Task: estimate the r2SCAN+rVV10 result for TiNbIn [I4mm].
Answer: cell volume 112.1 Å³ and number of atoms in the cell 6

Task: estimate the PET-OMat-S (machine-learned potential) result for orthorhombic NiS2 (nickel disulfide) [Pnma, #62].
Answer: cell volume (12 atoms) 185.4 Å³

Q: What does r2SCAN+rVV10 give for orthorhombic B31 Cu1 N32 [Imm2, #44]?
A: The cell volume is 1144 Å³, the number of formula units Z is 2 and the volume per atom is 8.940 Å³.

Q: What does r2SCAN give for rhombohedral Hg1 I3 Rb1 [R-3, #148]?
A: The cell volume (hexagonal axes, Z = 6) is 1518 Å³.

Q: What does PET-OMat-S (machine-learned potential) give for tetragonal Au5 In1 P1 [P4/mmm, #123]?
A: The cell volume (Z = 1) is 132.3 Å³.

Task: estimate the r2SCAN result for CoNiGeAs [Pmn21].
Answer: cell volume 106.8 Å³ and number of formula units Z 2

Task: estimate the r2SCAN result for hexagonal B3 La1 N4 [P-62c, #190].
Answer: cell volume (Z = 2) 146.9 Å³

Task: estimate the HSE06 result for orthorhombic Ba1 La1 N1 O1 [Pca21, #29].
Answer: cell volume 377.1 Å³ and number of formula units Z 4

Q: What does r2SCAN give for C16 Zr2Ni [I4/mcm, #140]?
A: The cell volume (12 atoms) is 219.5 Å³.

Q: What does r2SCAN+rVV10 give for Cu2ZnGeS4 [Pc]?
A: The cell volume is 293.1 Å³ and the number of formula units Z is 2.

Task: estimate the PET-OMAD-S (machine-learned potential) result for Au (gold).
Answer: cell volume (4 atoms) 67.75 Å³

Task: estimate the r2SCAN result for tetragonal Be3 Ni7 Zn2 [P4/mmm, #123].
Answer: cell volume (12 atoms) 118.9 Å³